Simulation summary

## tetragonal La5Ag2Sb (space group I4/mcm, no. 140), Li_Ag, 1 in 8
DFT-r2SCAN results
electronic DOS in a window of about ±0.4 eV centered on the Fermi energy: 1.166 states/eV per atom

## orthorhombic AgB3O5 (space group Pna2_1, no. 33)
r²SCAN shifted to the HSE06 gap results
energy at which direct absorption first reaches 1 per micrometre: 5.35 eV
calculated offset of the absorption onset above the band gap: 0.84 eV
energy at which direct absorption first reaches 10 per micrometre: 6.71 eV
589 nm absorption coefficient due to k-conserving transitions: 0.00 per μm
photovoltaic efficiency limit of a 0.5 μm film from direct optical transitions: 0.0 %

## monoclinic AgHgBr4 (space group C2/m, no. 12)
r²SCAN+rVV10 results
magnitude of the Ag spin magnetic moment with spin-orbit coupling: 0.26 μB

## β-Si3N4, Au_Si, in the growth that favours it most
r²SCAN with HSE06 band edges results
formation energy at the VBM for charge state +1: 8.41 eV
formation energy at the VBM for charge state 0: 9.09 eV
formation energy at the VBM for charge state -1: 10.66 eV
formation energy at the VBM for charge state -2: 13.27 eV
formation energy at the VBM for charge state -3: 16.65 eV

## aktashite (Cu6Hg3As4S12)
DFT-HSE06 results
calculated direct gap E_g^dir: 1.25 eV
calculated band gap in the presence of spin-orbit coupling: 1.25 eV
calculated direct band gap with SOC: 1.25 eV

## kesterite Cu2ZnSiSe4, holes in the valence band
HSE06 + SOC results
maximum power factor divided by relaxation time at 300 K with a Seebeck coefficient magnitude of at least 100 μV/K: 11 ×10¹⁰ W/(m K² s)

## tetragonal YNi2Si2 (space group I4/mmm, no. 139)
DFT-r2SCAN results
Re(ε) at 633 nm: -1.3
ε_2 at 633 nm: 9.5

## Cu3Ti2Nb2O12 (space group C2/m)
DFT-r2SCAN results
magnetic moment: 0.00 μB per atom

## monoclinic AgIn(SO4)2 (space group C2/m, no. 12), C_O, site 4i at 0.25 0 0.44, in the growth that favours it most
r²SCAN with HSE06 band edges results
formation energy at the VBM for charge state +2: 2.96 eV
formation energy at the VBM for charge state +1: 4.41 eV
formation energy at the VBM for charge state 0: 5.92 eV
formation energy at the VBM for charge state -1: 8.98 eV
formation energy at the VBM for charge state -2: 12.24 eV

## tetragonal Er3Al2 (space group P4_2/mnm, no. 136)
DFT-r2SCAN results
remark: without LO-TO splitting
highest optical phonon frequency at Γ: 311 cm^-1

## triclinic Ca2FeAl2Si4BO16 (space group P-1, no. 2)
DFT-HSE06 results
calculated direct gap E_g^dir: 2.57 eV

## monoclinic La6Pt2AuN (space group P2_1/c, no. 14)
DFT-r2SCAN results
resistivity × MFP, worst axis: 38.9 ×10⁻¹⁶ Ω m²
charge-current spin polarization P_j: 3 %

## rhombohedral Rb3WO3F3 (space group R3, no. 146), +3% shear strain between [1-100] and [11-20]
DFT-PBEsol results
lowest optical phonon frequency at Γ (imaginary shown as negative): 47.61 cm^-1
average high-frequency dielectric constant: 2.538
isotropically averaged refractive index n(λ → ∞): 1.593

## Sc5TiCu6 (space group Immm)
DFT-r2SCAN results
Ti-site V_zz: 0.86 ×10²¹ V/m²
asymmetry parameter η of the Ti EFG tensor: 0.31
Ti quadrupolar coupling constant C_Q (absolute value): 5.14 MHz
max. NQR freq. (Ti): 1.09 MHz

## Co2MnO6 (space group P-1)
r²SCAN+U+rVV10 shifted to the HSE06 gap results
calculated offset of the absorption onset above the band gap: 0.29 eV
energy at which direct absorption first reaches 10 per micrometre: 2.79 eV
589 nm absorption coefficient due to k-conserving transitions: 0.00 per μm
photovoltaic efficiency limit of a 0.5 μm film from direct optical transitions: 9.8 %

## orthorhombic Pd2Pt6Si (space group Immm, no. 71)
PET-MAD-S 1.6 (machine-learned potential) results
B_0: 212 GPa

## tetragonal SrNiS2 (space group P4/nmm, no. 129)
DFT-r2SCAN results
mean Bader basin volume V_Bader of Sr: 18.6 Å3
mean Bader basin volume V_Bader of Ni: 11.2 Å3
mean Bader basin volume V_Bader of S: 25.7 Å3

## SrCr3(P2O7)2 (space group P21/c)
r²SCAN+U results
mean Bader basin volume V_Bader of Sr: 18.5 Å3
mean Bader basin volume V_Bader of Cr: 10.6 Å3
mean Bader basin volume V_Bader of P: 2.8 Å3
mean Bader basin volume V_Bader of O: 15.1 Å3

## hexagonal VCuNi (space group P-6m2, no. 187)
r²SCAN+rVV10 results
ΔE_f: 0.05 eV per atom

## monoclinic LiNbO2F2 (space group P2_1, no. 4)
r²SCANh results
remark: without LO-TO splitting
highest optical phonon frequency at Γ: 927 cm^-1

## tetragonal InAlP2 (space group P-4m2, no. 115)
r²SCAN + SOC results
σ_a/τ (undoped, 900 K): 6.6e-05 ×10¹⁸ per Ω m s
intrinsic σ/τ along c at 900 K: 8.1e-05 ×10¹⁸ per Ω m s

## orthorhombic BaTe2O6 (space group Cmcm, no. 63)
r²SCAN+rVV10 results
mean atomic volume: 14.5 Å³ per atom

## orthorhombic Mg2AgSn2 (space group Cmmm, no. 65)
DFT-r2SCAN results
average Mg Bader charge: 1.52 e
average Ag Bader charge: -1.81 e
average Sn Bader charge: -0.61 e

## La4Ga2O9 cuspidine, at 300 K
DFT-r2SCAN results
median free path of the heat carriers: 28 nm
v_median of heat-carrying phonons: 2.6 km/s
median relaxation time τ of the heat carriers: 10 ps

## tetragonal Sr2NiF6 (space group P4_2/mnm, no. 136)
r²SCAN+U results
Sr-site V_zz: 5.23 ×10²¹ V/m²
asymmetry parameter η of the Sr EFG tensor: 0.09
Sr quadrupolar coupling constant C_Q (absolute value): 38.6 MHz
max. NQR freq. (Sr): 6.43 MHz
Ni-site V_zz: -0.84 ×10²¹ V/m²
asymmetry parameter η of the Ni EFG tensor: 0.27

## NbNi (space group P4/mmm), (110) surface, 7.6 Å film
DFT-PBEsol results
electronic DOS in a window of about ±0.2 eV centered on the Fermi energy: 1.341 states/eV per atom

## monoclinic PbHg2ZnSe4 (space group Pm, no. 6)
DFT-r2SCAN results
remark: doubtful
hole effective mass (harmonic mean over directions): 0.932 m0

## trigonal BaSnTeO6 (space group P312, no. 149)
DFT-r2SCAN results
high-frequency dielectric constant: 3.23
ε_0 − ε_∞: 6.11
refractive index n: 1.80
birefringence Δn: 0.127
sub-bandgap reflectance: 0.081
electronic dipole polarizability: 14.6 Å³ per formula unit

## sulvanite (Cu3VS4), Cu_i
DFT-HSE06 results
charge-state transition level (1+/0) referenced to the VBM: 1.22 eV
charge-state transition level (1+/0) under the CBM: 0.82 eV

## HfO2 (space group Pca21), Al on Hf's site next to Ti on Hf's site
DFT-HSE06 results
association energy (E_F at midgap, > 0 is attractive): 0.21 eV
association energy (neutral defects, > 0 is attractive): 0.22 eV

## cubic TbN (space group Fm-3m, no. 225)
RPBE results
c33: 297 GPa
c44: 116 GPa
c66: 116 GPa

## orthorhombic C8H4CuN2O4 (space group Pnma, no. 62)
r²SCAN+rVV10 shifted to the HSE06 gap results
calculated offset of the absorption onset above the band gap: 0.00 eV
energy at which direct absorption first reaches 10 per micrometre: 2.26 eV
589 nm absorption coefficient due to k-conserving transitions: 0.00 per μm
photovoltaic efficiency limit of a 0.5 μm film from direct optical transitions: 17.2 %